Calculated properties

compound; symmetry; system; functional; result
Bi₅Ir₂O₁₂; C2/m; -; MS1; density of states within about 0.4 eV of the Fermi level 0.288 states/eV per atom
Ta2Si; I4/mcm; Mg substituting for Si, 12.5% Mg; GGA-PBEsol; density of states within about 0.4 eV of the Fermi level 0.614 states/eV per atom
Cu₆InZn₆; C2/m; neutral V_Zn (site 3 of 3), 26-atom simulation cell; r²SCAN; density of states within about 0.4 eV of the Fermi level 0.262 states/eV per atom
La2Ni2Au; Cmmm; -; GGA-PBEsol; density of states within about 0.4 eV of the Fermi level 0.749 states/eV per atom
Nb6CoRh; Pm-3; 1 + 1 superlattice; HSE; density of states within about 0.4 eV of the Fermi level 0.586 states/eV per atom
CuIr₂Ti; P4/mmm; Zn_Cu, 1 of 8 replaced; HISS; density of states within about 0.4 eV of the Fermi level 0.511 states/eV per atom
As₃Nb₈P₅; Pmm2; -; HSEsol; density of states within about 0.4 eV of the Fermi level 0.164 states/eV per atom
AlCaGaZn₂; I4̄m2; In_Zn, 1 of 10 replaced; HISS; density of states within about 0.4 eV of the Fermi level 0.239 states/eV per atom
Au₅V; P2/m; -0.75% isotropic strain within the (001) plane; GGA-PBEsol; "density of states within about 0.4 eV of the Fermi level 0.692 states/eV per atom; highest zone-centre vibration of the computed cell 195.2 cm⁻¹; largest spin moment on one atom 2.334 μB; energy relative to the unstrained cell 0.711 meV/atom; mean in-plane stress, positive in tension -0.951 GPa"
Hf₄Ru₅Zn; P4/mmm; neutral Ru_Zn, 40-atom simulation cell; r²SCAN; density of states within about 0.4 eV of the Fermi level 0.368 states/eV per atom
CSi₈Sn; Cm; neutral V_Si (site 1 of 8), 30-atom simulation cell; r²SCAN; density of states within about 0.4 eV of the Fermi level 0.284 states/eV per atom
Au₂BaLaZn₂; P3̄m1; Ga_Zn, 1 of 8 replaced; r²SCAN+SOC; density of states within about 0.4 eV of the Fermi level 0.664 states/eV per atom
AlMgZr₆; Cmmm; ordered P4/mmm structure; r²SCAN; density of states within about 0.4 eV of the Fermi level 0.878 states/eV per atom
In5AlAs3Sb3; Amm2; -; HSE03; density of states within about 0.4 eV of the Fermi level 0.299 states/eV per atom
C12H16NiO2Te8; P-1; -; r²SCAN+D3(BJ); density of states within about 0.4 eV of the Fermi level 0.163 states/eV per atom
S₃Se₅Ta₂W₂; P3m1; neutral V_S (site 2 of 3), 36-atom simulation cell; MVS; density of states within about 0.4 eV of the Fermi level 0.331 states/eV per atom
Ge7Si3C4; Cm; neutral C vacancy (site 3 of 4), 42-atom cell; r²SCAN; density of states within about 0.4 eV of the Fermi level 0.221 states/eV per atom
Ba₃MgSe₈Y₃; R3̄m; Te_Se (6-fold site), 1 of 16 replaced; HSE12s; density of states within about 0.4 eV of the Fermi level 0.202 states/eV per atom
AuGaSc; P6₃/mmc; -; GGA-PBEsol; density of states within about 0.4 eV of the Fermi level 0.631 states/eV per atom
HfMgZnZr; P4mm; Ta_Hf, 1 of 8 replaced; GGA-PBEsol; density of states within about 0.4 eV of the Fermi level 0.726 states/eV per atom
Ge₄SiSn₅; Cm; neutral Si_Sn (site 4 of 5), 30-atom simulation cell; GGA-PBEsol; density of states within about 0.4 eV of the Fermi level 0.100 states/eV per atom
ZrTi5N8; Cmmm; on the lattice of ZrTi5O8; OFR2; density of states within about 0.4 eV of the Fermi level 0.318 states/eV per atom
Li₉Mg₂O₃Zn; P3̄m1; -; r²SCAN; density of states within about 0.4 eV of the Fermi level 0.385 states/eV per atom
CaInMgSc; F4̄3m; -; HSE; density of states within about 0.4 eV of the Fermi level 0.490 states/eV per atom